CrAlSe3 (Pnma); r2SCAN; net magnetic moment μ 0.60 μB per atom
Nb4CaSr2O8Te (P21/m); r2SCAN; net magnetic moment μ 0.00 μB per atom
BeCu2SiS4 (I-42m); r2SCAN; net magnetic moment μ 0.00 μB per atom
ScMnKS3 (Cmcm); r2SCAN; net magnetic moment μ 0.00 μB per atom
Pd12MnHf3 (P4/mmm), shear strain of +4.5% between the [001] and [110] directions; r2SCAN; net magnetic moment μ 0.28 μB per atom
ordered In0.25Al0.75N (Cm); r2SCAN; net magnetic moment μ 0.00 μB per atom
fluorite-type Al2Au; r2SCAN; net magnetic moment μ 0.00 μB per atom
Mn2F3I (Cm); HSE06+D3 (remark: not the ground state); net magnetic moment μ 1.67 μB per atom
Co5NbSc2B2 (P4/mbm); r2SCAN; net magnetic moment μ 0.21 μB per atom
Sn2Ga2O5 (P21/c); r2SCAN; net magnetic moment μ 0.00 μB per atom
AgCuIn2Te4 (I-4); HSE06+D3; net magnetic moment μ 0.00 μB per atom
IrAg2LaO6 (P21/c); r2SCAN; net magnetic moment μ 0.00 μB per atom
CrScO2 (P2/c); r2SCAN; net magnetic moment μ 0.00 μB per atom
Cu12Pd5As6 (P31m); r2SCAN; net magnetic moment μ 0.00 μB per atom
Sn4Sc3B (P-31m); r2SCAN; net magnetic moment μ 0.00 μB per atom
InRhSr2Ba (P4/mmm); r2SCAN; net magnetic moment μ 0.17 μB per atom
WBa2S5 (P21/c); r2SCAN; net magnetic moment μ 0.00 μB per atom
MnAgYCl6 (P-31c); r2SCAN+U+rVV10; net magnetic moment μ 0.00 μB per atom
Ba3Cu3Sc3InO12 (I222); r2SCAN+U; net magnetic moment μ 0.14 μB per atom
Co3Ti2Y (P4/mmm); r2SCAN; net magnetic moment μ 0.36 μB per atom
Mo2CaO4 (Pnma); r2SCAN+U; net magnetic moment μ 0.00 μB per atom
Al5CuNi2 (R-3m); r2SCAN; net magnetic moment μ 0.00 μB per atom
Ga2Ni3Mn (P-3m1), (10-10) face, d_slab = 10.5 Å; HSE06; net magnetic moment μ 0.97 μB per atom
L12 IrMn3; r2SCAN; net magnetic moment μ 0.93 μB per atom